DFT results

r2SCAN+rVV10 run on RbPt2Te3 [R-3m] finished: unit cell volume (hexagonal axes, 36 atoms) = 1103 Å³, volume per atom = 30.65 Å³
SevenNet-l3i5 (machine-learned potential) run on rhombohedral Cl6 Mg1 Sn1 [R-3] finished: unit cell volume (hexagonal axes, Z = 3) = 588.3 Å³, volume per atom = 24.51 Å³
r2SCAN run on AgInTe2 [I-42m] finished: unit-cell volume (16 atoms) = 561.3 Å³, volume per atom = 35.08 Å³
r2SCAN run on orthorhombic Br5 F1 Ga2 Sr1 [P212121] finished: unit cell volume (Z = 4) = 1103 Å³